DFT results

According to PBEsol, Sc2Cu9Ga (space group P4/mmm) has a volume per atom of 13 A^3/atom.
At the r²SCAN+rVV10 level, Sr2MnNpSe5 (space group Cmc21) shows a total magnetic moment per atom of 0.9 Bohr magnetons per atom.
At the HSE06 with spin–orbit coupling level, the junction between MgSe0.1875S0.8125 and Zn0.8125Hg0.1875S on a (001) ZnSe substrate shows an electron barrier from the first layer into the second layer of -0.867 eV, a hole barrier from the first layer into the second layer of -0.906 eV, a theoretical band gap of the first layer of 4.103 eV and a theoretical band gap of the second layer of 2.331 eV.
At the r2SCAN level, Sc2Si (space group Cmcm, no. 63) shows a heat of formation of -0.6 eV per atom.
According to r²SCAN+U+rVV10, CrVF8 (space group C2/m, no. 12) has a maximum local magnetic moment of 1.59 μ_B, a magnetisation μ0M of 0.10 T and an energy change from FM to the most stable non-FM ordering of -7 meV per magnetic atom.
According to HSE06 with spin–orbit coupling, hole transport in LiMg2Ga (space group Fm-3m, no. 225) has a Seebeck coefficient (1e+18 cm⁻³ doping, 600 K) of -5 μV K⁻¹, a Seebeck coefficient (1e+19 cm⁻³ doping, 600 K) of -5 μV K⁻¹, a Seebeck coefficient (1e+20 cm⁻³ doping, 600 K) of -4 μV K⁻¹ and a Seebeck coefficient (1e+21 cm⁻³ doping, 600 K) of 5 μV K⁻¹.
According to SevenNet-0 (machine-learned potential), Mg2CdZnO4 (space group P-4m2, no. 115) (+1% [001] uniaxial strain) has a volume per atom of 13 A^3/atom.
At the r2SCAN level, TiRh5P (space group P4/mmm, no. 123) shows a reflectance at a wavelength of 450 nm of 63 %, a reflectance at a wavelength of 550 nm of 55 %, a reflectance at a wavelength of 633 nm of 54 % and a reflectance at a wavelength of 650 nm of 55 %.
According to r2SCAN, Li6HgSn (space group R-3m) has a ħω_p (intraband, unscreened) of 5.01 eV, a minimum unscreened plasma energy over polarizations of 4.34 eV, a lowest plasmon frequency of 2.67 eV, a width of the transparent region above the plasmon frequency of 0.00 eV, a localized surface plasmon resonance quality factor −ε1/ε2 at 633 nm of 1.2 and an αs (opaque sample) of 33 %.
When Cs2MoCl6 (Fm-3m) is measured, the formation enthalpy is -1512 kJ/mol (single crystal, 298 K). According to r²SCAN+U+rVV10, caesium hexachloromolybdate(IV) (space group Fm-3m, no. 225) has a heat of formation of -1.8 eV per atom.
According to r2SCAN, Ti2Zn (space group Cmcm, no. 63) has a reflectance at a wavelength of 450 nm of 59 %, a reflectance at a wavelength of 550 nm of 57 %, a reflectance at a wavelength of 633 nm of 53 % and a reflectance at a wavelength of 650 nm of 54 %.
According to r2SCAN, LiSc2NbO6 (space group R3, no. 146) ((0001)-plane biaxial strain: +1.5%) has a minimum optical phonon frequency ω_min at the Γ point (imaginary modes negative) of 160.0 cm^-1.